According to WC, rhombohedral Sb$_2$RuFeO$_6$ (R3, no. 146) (remark: another spin order may be lower) has a magnetic moment of 3.73 μB/formula unit.

According to r2SCAN+rVV10, TlMo2Cl7 (P-1) has a magnetic moment of 0.00 μB/formula unit.

According to DFT (r2SCAN), SrRhPtSn2 (P4/nmm) has a magnetic moment of 0.00 μB/formula unit.

At the DFT (r2SCAN) level, cubic Ta$_2$Ba$_2$O$_7$ (Fd$\bar{3}$m, no. 227) shows a magnetic moment of 0.00 μB/formula unit.

At the DFT (r2SCAN) level, RbScSiO4 (P63) shows a magnetic moment of 0.00 μB/formula unit.

According to r2SCAN+rVV10, orthorhombic Ar$_2$K$_3$F$_3$ (Immm, no. 71) has a magnetic moment of 0.00 μB/formula unit.

At the r2SCAN0 level, Li2GeO3 (C2/m) shows a magnetic moment of 0.00 μB/formula unit.

According to r2SCANh, tetragonal Ti$_7$ZrSr$_{24}$O$_{40}$ (I$\bar{4}$m2, no. 119) has a magnetic moment of 0.00 μB/formula unit.

According to hybrid DFT (HSE06), tetragonal Co$_4$CuNi$_2$Pt (P4mm, no. 99) (remark: doubtful: the cell isn't fully relaxed; another spin order may be lower) has a magnetic moment of 10.16 μB/formula unit.

According to DFT (r2SCAN), BiPa2O2 (I4/mmm) has a magnetic moment of 3.0 μB/formula unit.

At the SOGGA level, hexagonal Mn$_3$Ge (P6$_3$/mmc, no. 194) shows a magnetic moment of 4.43 μB/formula unit.

At the PBE+U level, tetragonal VMnNaF$_6$ (P4$_2$nm, no. 102) (remark: other calculations of this phase find no net moment) shows a magnetic moment of 7.00 μB/formula unit.

According to MVS, tetragonal Ni$_6$FeCr (P4/mmm, no. 123) has a magnetic moment of 9.6 μB/formula unit.

According to DFT (PBE), orthorhombic HfK$_2$F$_6$ (Cmcm, no. 63) has a magnetic moment of 0.00 μB/formula unit.

According to DFT (PBE), tetragonal MgY$_2$As$_2$ (P4/mbm, no. 127) has a magnetic moment of 0.00 μB/formula unit.

According to DFT (r2SCAN), monoclinic CuRh$_4$MnBa$_4$ (P2/m, no. 10) (remark: the magnetic order is undecided) has a magnetic moment of 0.53 μB/formula unit.

At the r2SCAN+U level, rhombohedral MnCa$_3$SrO$_5$ (R3m, no. 160) shows a magnetic moment of 0.00 μB/formula unit.

According to DFT (r2SCAN), monoclinic Tl$_3$TeO$_3$F$_3$ (Cm, no. 8) has a magnetic moment of 0.00 μB/formula unit.

According to DFT (r2SCAN), orthorhombic Sr$_2$GeO$_4$ (Pna2$_1$, no. 33) has a magnetic moment of 0.00 μB/formula unit.

At the hybrid DFT (HSE06) level, beta-AlCuO$_2$ shows a magnetic moment of 0.00 μB/formula unit.

At the r2SCAN+rVV10 level, SrPb2(BO3)2 (P-3) shows a magnetic moment of 0.00 μB/formula unit.

According to DFT (r2SCAN), orthorhombic SnMgO$_3$ (Pna2$_1$, no. 33) has a magnetic moment of 0.00 μB/formula unit.

At the DFT (r2SCAN) level, monoclinic Zr$_2$Y$_{17}$N$_{21}$ (C2/m, no. 12) shows a magnetic moment of 0.00 μB/formula unit.

At the DFT (r2SCAN) level, orthorhombic GaVZr (Pnma, no. 62) shows a magnetic moment of 0.00 μB/formula unit.

At the DFT (r2SCAN) level, TiCo4Al5 (P4/mmm) shows a magnetic moment of 0.00 μB/formula unit.

At the DFT (PBEsol) level, Ba2FeBiO6 (Fm-3m) (remark: not the ground state) shows a magnetic moment of 2.96 μB/formula unit.

At the DFT (LDA) level, monoclinic VCaI$_4$ (P2/m, no. 10) (remark: another spin order may be lower) shows a magnetic moment of 3.0 μB/formula unit.

At the DFT (LDA) level, rhombohedral GaAlV$_2$O$_6$ (R3, no. 146) shows a magnetic moment of 2.40 μB/formula unit.

According to hybrid DFT (HSE06), triclinic AgLa$_4$O$_7$ (P$\bar{1}$, no. 2) (remark: the magnetic order is undecided) has a magnetic moment of 0.00 μB/formula unit.

According to rMS-RPBEl, orthorhombic VLiF$_4$ (Cmmm, no. 65) (remark: another spin order may be lower) has a magnetic moment of 2.00 μB/formula unit.

At the HSEsol level, monoclinic BaCsBr$_3$ (P2$_1$/m, no. 11) shows a magnetic moment of 0.00 μB/formula unit.

At the DFT (r2SCAN) level, monoclinic Rh$_2$CoSe$_4$ (C2/m, no. 12) shows a magnetic moment of 0.00 μB/formula unit.